Computed values

r2SCAN gives cubic Nb6Ni8Be15 (Fm-3m) a volume of 10.4 Å³/atom.